Calculated properties

| Compound | Space group | Theory | Result |
|---|---|---|---|
| rhombohedral intermetallic La2Mg15Zn2 | R-3m, No. 166 | r²SCAN | occupation n_5d per La atom 3.1; centroid of the occupied La 5d PDOS (EF = 0) -1.21 eV; occupation n_4f per La atom 0.1; centroid of the occupied La 4f PDOS (EF = 0) -0.83 eV; occupation n_3d per Zn atom 10; centroid of the occupied Zn 3d PDOS (EF = 0) -7.06 eV |
| orthorhombic Rb2Na2ZrTe4 (rubidium sodium zirconium telluride) | C222, No. 21 | r2SCAN+rVV10 | occupation n_4p per Rb atom 6.0; occupied Rb 4p band centre relative to the VBM -11.42 eV; occupation n_4d per Zr atom 2.9; occupation n_5s per Te atom 1.8; occupied Te 5s band centre relative to the VBM -9.95 eV; occupation n_5p per Te atom 4.9 |
| tetragonal La2Ni4RhSb3 (lanthanum nickel rhodium antimonide) | P-4m2, No. 115 | r²SCAN | occupation n_4d per Rh atom 8.5; centroid of the occupied Rh 4d PDOS (EF = 0) -2.05 eV; occupation n_5s per Sb atom 1.5; centroid of the occupied Sb 5s PDOS (EF = 0) -10.20 eV; occupation n_5p per Sb atom 3.6; centroid of the occupied Sb 5p PDOS (EF = 0) -3.75 eV |
| La7Ru2Au2 | Imm2 | r²SCAN | occupation n_5d per Au atom 9.5; centroid of the occupied Au 5d PDOS (EF = 0) -5.03 eV |
| triclinic C21H14BrClN2 | P-1, No. 2 | r2SCAN+rVV10 | occupation n_2p per C atom 2.8; occupied C 2p band centre relative to the VBM -4.91 eV; occupation n_1s per H atom 0.7; occupied H 1s band centre relative to the VBM -6.03 eV; occupation n_2p per N atom 3.2; occupied N 2p band centre relative to the VBM -4.69 eV |
| C8H17Cl4N3O4Sn | Ima2 | r2SCAN+rVV10 | occupation n_5p per Sn atom 1.1; occupied Sn 5p band centre relative to the VBM -3.82 eV; occupation n_2p per C atom 2.6; occupied C 2p band centre relative to the VBM -5.10 eV; occupation n_2p per O atom 4.7; occupied O 2p band centre relative to the VBM -3.01 eV |
| monoclinic Ag5Mn2Cl12 (silver manganese chloride) | C2/m, No. 12 | r2SCAN+U | occupation n_4d per Ag atom 9.7; centroid of the occupied Ag 4d PDOS (EF = 0) -2.91 eV; occupation n_3d per Mn atom 5.2; centroid of the occupied Mn 3d PDOS (EF = 0) -3.15 eV; occupation n_3p per Cl atom 5.5; centroid of the occupied Cl 3p PDOS (EF = 0) -2.77 eV |
| Sc8C3NS4 | R-3m | r²SCAN | occupation n_3d per Sc atom 1.6; centroid of the occupied Sc 3d PDOS (EF = 0) -3.24 eV; occupation n_2p per C atom 3.5; centroid of the occupied C 2p PDOS (EF = 0) -2.28 eV; occupation n_2p per N atom 4.3; centroid of the occupied N 2p PDOS (EF = 0) -3.72 eV |
| LaScPd2Si2 | P-3m1 | r²SCAN | occupation n_4d per Pd atom 9.2; centroid of the occupied Pd 4d PDOS (EF = 0) -3.71 eV; occupation n_3p per Si atom 3.1; centroid of the occupied Si 3p PDOS (EF = 0) -2.64 eV |
| tetragonal GdRuSi (gadolinium ruthenium silicide) | P4/nmm, No. 129 | r²SCAN | occupation n_5d per Gd atom 2.1; centroid of the occupied Gd 5d PDOS (EF = 0) -2.26 eV; occupation n_4f per Gd atom 7.0; centroid of the occupied Gd 4f PDOS (EF = 0) -5.32 eV; occupation n_4d per Ru atom 7.5; centroid of the occupied Ru 4d PDOS (EF = 0) -2.62 eV |
| Ra2SrS3 | P-3m1 | r2SCAN+rVV10 | occupation n_3p per S atom 5.5; occupied S 3p band centre relative to the VBM -0.77 eV |
| monoclinic intermetallic IrCu2Ga8 | C2/m, No. 12 | r²SCAN | occupation n_5d per Ir atom 8.1; centroid of the occupied Ir 5d PDOS (EF = 0) -3.36 eV; occupation n_3d per Cu atom 9.7; centroid of the occupied Cu 3d PDOS (EF = 0) -3.46 eV; occupation n_4s per Ga atom 1.1; centroid of the occupied Ga 4s PDOS (EF = 0) -6.44 eV |